## Cr₂GeS₄ (space group Fd3̄m)
HSE results
calculated smallest direct band-gap energy E_g,dir: 0.42 eV

## Ca₂SeTe (space group P6̄m2)
GGA-PBEsol results
calculated min. direct gap: 2.367 eV

## GeBrF (space group P2₁2₁2₁)
r2SCAN+rVV10 results
calculated energy band gap: 3.60 eV

## Ni₂MnTi₃P₆O₂₄ (space group R3)
r2SCAN+U results
P 3p PDOS per atom integrated over occupied states: 1.0
centroid of the occupied P 3p PDOS (E_VBM = 0): -7.14 eV
O 2p PDOS per atom integrated over occupied states: 5.0
centroid of the occupied O 2p PDOS (E_VBM = 0): -4.93 eV

## Ca4Ta2O9 (space group P-3c1), at 600 K
r²SCAN results
a-axis lattice thermal conductivity of a single 100 nm grain: 2.3 W/(m K)
b-axis κ_ph within one 100 nm crystallite: 2.3 W/(m K)
grain-interior phonon thermal conductivity parallel to c at 100 nm grain size: 2.1 W/(m K)

## AlScCO (space group R3̄m)
r²SCAN results
effective mass of holes in the a–b plane: 0.38 m_e
hole effective mass along the c axis: 39 m_e

## GeHfO₃ (space group P2₁/m)
r²SCAN results
remark: doubtful
electron effective mass m*: 0.82 m_e

## AgKRb₂O (space group P4/mmm)
HSE results
calculated smallest direct band-gap energy E_g,dir: 1.16 eV
calculated E_g (with SOC): 1.07 eV

## Er₄Na₅Si₄O₁₆F (space group I4̄)
r²SCAN results
principal EFG component V_zz at the Si site: 1.33 ×10²¹ V/m²
asymmetry parameter of the electric field gradient at Si: 0.29
principal EFG component V_zz at the F site: -4.48 ×10²¹ V/m²
asymmetry parameter of the electric field gradient at F: 0.00

## Mn₂La₃Sb₃O₁₄ (space group R3̄m)
r2SCAN+U shifted to the HSE06 gap results
long-wavelength index of refraction: 1.98
high-frequency dielectric constant: 3.92
RI at 589 nm: 2.02
birefringence in the long-wavelength limit: 0.012
Δn at 589 nm: 0.015
direct absorption onset at α = 1 μm⁻¹: 3.35 eV

## C₁₄H₃₂B₂MnO₁₈ (space group P1̄)
r2SCAN+rVV10 results
magnetization M: 0.07 Bohr magnetons per atom

## Ti₈C₂N₃ (space group C2/m), at 3 GPa
r²SCAN results
cell volume per atom: 11.7 Å^3/atom

## GaAgP₂Se₆ (space group P3̄1c)
CAM-B3LYP results
calculated maximum gap around the Fermi energy: 4.293 eV
calculated highest occupied to lowest unoccupied eigenvalue gap: 4.293 eV
experiment: GaAgP2Se6 (α, orthorhombic, Pbca): band gap = 2.6 eV

## VSrAsO₆ (space group P312)
HSE results
remark: doubtful
harmonic average of the effective mass of holes over crystal directions: 6.797 m_e

## CaLi₂GeO₄ (space group I4̄2m)
r2SCAN shifted to the HSE06 gap results
index of refraction at 589 nm for light polarized perpendicular to the c-axis: 1.75
n (E ∥ c, λ = 589 nm): 1.77

## Sc5MgAl3 (space group P63/mcm)
r²SCAN results
magnetization M: 0.14 Bohr magnetons per atom

## CdMgTe₂ (space group P4̄m2)
r2SCAN+rVV10 and r2SCAN results
stiffness coefficient c11: 62.6 GPa
stiffness coefficient c12: 24.6 GPa
stiffness coefficient c13: 35.2 GPa
stiffness coefficient c33: 49.9 GPa
stiffness coefficient c44: 18.7 GPa
stiffness coefficient c66: 8.0 GPa

## Tl₂H₂Te (space group R3̄m)
r2SCAN+rVV10 shifted to the HSE06 gap results
index of refraction at 589 nm for light polarized perpendicular to the c-axis: 3.96
n (E ∥ c, λ = 589 nm): 3.72

## RhZnY₂O₆ (space group P2₁/c)
r²SCAN results
band-gap shift per unit pressure: -5.1 meV/GPa
calculated ∂E_g/∂(ln V): 0.92 eV
calculated a_V (lowest direct gap): 0.91 eV
slope of ln(magnetic moment) vs. ln(volume): 0.47
K: 181 GPa

## In₄Bi₂S₉ (space group P2₁/m), hole-type charge carriers
r2SCAN+SOC results
Seebeck coefficient S at T = 900 K and doping concentration 1e+18 cm⁻³: 749 μV K⁻¹
Seebeck coefficient S at T = 900 K and doping concentration 1e+19 cm⁻³: 551 μV K⁻¹
Seebeck coefficient S at T = 900 K and doping concentration 1e+20 cm⁻³: 354 μV K⁻¹
Seebeck coefficient S at T = 900 K and doping concentration 1e+21 cm⁻³: 170 μV K⁻¹

## CsCl-type CuSc
r²SCAN results
superconducting critical temperature T_c at μ* = 0.10: 1.2 K
superconducting critical temperature T_c at μ* = 0.16: 0.33 K

## Ag2Al2TeS3 (space group C2), (110) surface, ending in Te over Al and, on the other side, ending in Ag over S
r²SCAN results
avg. surface energy γ_s: 0.45 J m⁻²
mean tensile surface stress τ (in-plane average): 0.2 N/m

## YAG (Al₅Y₃O₁₂), point defect Cu_Y
r2SCAN with HSE06 band edges results
(0/−1) defect level above the top of the valence band: 1.67 eV
(0/−1) defect level below the bottom of the conduction band: 4.58 eV
(−1/−2) defect level above the top of the valence band: 4.08 eV
(−1/−2) defect level below the bottom of the conduction band: 2.18 eV

## Ti₂ScN₂ (space group Immm)
r²SCAN results
volumetric mass density: 4.54 g/cm3
decomposition energy (negative if stable): 49 meV atom⁻¹
cohesive energy of the solid: 6.29 eV per atom
N(E_F): 0.51 per eV per atom